A neutral Ca vacancy in CaLaPt4 (F-43m) (24-atom cell, from the pure elements) was studied in PBEsol, where its formation enthalpy equals 2.0 eV.